Computed values

tetragonal BaO2 (I4/mmm) | DFT (r2SCAN) | volume of the unit cell (6 atoms) 99.50 Å³
In3BAl2Sb6 (Pmm2) | SevenNet-0 (machine-learned potential) | cell volume 369.2 Å³ | number of atoms in the cell 12 | volume per atom 30.77 Å³
V2WTa2C5 (R-3m, No. 166) | MACE-MPA-0 (machine-learned potential) | cell volume (hexagonal axes) 305.4 Å³ | number of atoms in the cell 30
C8H6ClNO3 (P4_3, No. 78) | r²SCAN+rVV10 | cell volume V 812.4 Å³ | number of formula units Z 4
YGaGe (P63/mmc) | r²SCAN+SOC | volume of the unit cell (Z = 2) 123.1 Å³
Li2HfI6 (R-3, No. 148) | HSE06+D3 | cell volume V (hexagonal axes, 27 atoms) 943.1 Å³
alpha-MgCl2 (R-3m, No. 166) | PBE+D3(BJ) | cell volume V (hexagonal axes, 9 atoms) 199.1 Å³
PdPtAs4 (P21/c) | r²SCAN+rVV10 | volume of the conventional unit cell 215.6 Å³ | number of atoms in the cell 12 | volume per atom 17.97 Å³
wurtzite-stannite Cu2CdGeS4 | r²SCAN+rVV10 | cell volume V (Z = 2) 312.5 Å³
ErTaO4 (P2/c) | DFT (r2SCAN) | conventional cell volume (Z = 2) 143.6 Å³
ZrTa5C5 (Cm) | DFT (r2SCAN) | unit cell volume (22 atoms) 270.6 Å³ | volume per atom 12.30 Å³
ZrN (P-3m1, No. 164) | DFT-PBEsol | volume of the unit cell (Z = 20) 471.6 Å³
BaB2ZrO6 (R-3, No. 148) | DFT-PBEsol | cell volume V (hexagonal axes, 30 atoms) 389.1 Å³
Rb2SrBaBr6 (P2_1/c, No. 14) | DFT-PBE | cell volume V 848.0 Å³ | number of formula units Z 2
takedaite (Ca3(BO3)2) | DFT (r2SCAN) | unit cell volume (hexagonal axes, 66 atoms) 758.3 Å³
La4Os6O19 (I23) | DFT (r2SCAN) | unit cell volume 741.2 Å³ | number of formula units Z 2 | volume per atom 12.78 Å³
ordered Hg0.5Cd0.5Se0.5S0.5 (Cc, No. 9) | r²SCAN+rVV10 | conventional cell volume (16 atoms) 431.0 Å³ | volume per atom 26.94 Å³
ZnAl2O4 spinel | DFT (r2SCAN) | unit cell volume 527.6 Å³ | number of atoms in the cell 56
Fe3Ir8 (C2/m) | DFT (r2SCAN) | volume of the unit cell (Z = 2) 301.4 Å³
ordered CdHf0.5Zr0.5O3 (P4/mmm, No. 123) | SevenNet-0 (machine-learned potential) | cell volume V (10 atoms) 140.4 Å³ | volume per atom 14.04 Å³
Mo3In (Cmmm, No. 65) | PET-OMat-S (machine-learned potential) | cell volume 137.2 Å³ | number of atoms in the cell 8
kyawthuite (BiSbO4) (C2/c) | DFT (r2SCAN) | unit cell volume 315.8 Å³ | number of formula units Z 4
gamma-TiCu | DFT-PBEsol | cell volume V 55.21 Å³ | number of formula units Z 2
HfSnS4 (C2/m, No. 12) | PBE+D3(BJ) | conventional cell volume (Z = 2) 267.3 Å³
HfNb2C2 (Immm, No. 71) | r²SCAN+SOC | conventional cell volume 138.8 Å³ | number of atoms in the cell 10
B1 AgF | DFT-PBE | conventional cell volume (8 atoms) 126.8 Å³ | volume per atom 15.85 Å³
Cs2NaFeAs2 (Ibam, No. 72) | DFT (r2SCAN) | volume of the unit cell 734.2 Å³ | number of formula units Z 4 | volume per atom 30.59 Å³
ZrTiV3Ni (R3m, No. 160) | HSE03 | unit cell volume (hexagonal axes) 266.9 Å³ | number of atoms in the cell 18 | volume per atom 14.83 Å³
SnGeTe2 (Pm, No. 6) | PET-MAD-S 1.6 (machine-learned potential) | unit-cell volume 124.7 Å³ | number of formula units Z 1
TiPtAl5 (P4/mmm, No. 123) | DFT (r2SCAN) | volume of the conventional unit cell (Z = 1) 114.3 Å³
Ni8Ge2B3 (Pmmn) | r²SCAN+rVV10 | unit cell volume (26 atoms) 253.8 Å³
CdHg2Zn3S6 (Cm, No. 8) | DFT-PBEsol | unit cell volume 530.3 Å³ | number of formula units Z 2